Simulation summary

We ran GGA-PBEsol on Ag1 Ga1 Mg2 S4 (I-42m) and found that its unit cell volume (Z = 2) is 347.8 Å³. We ran r²SCAN on As4 Ca3 (P2_1/c) and found that its unit cell volume is 345.5 Å³ and its number of atoms in the cell is 14.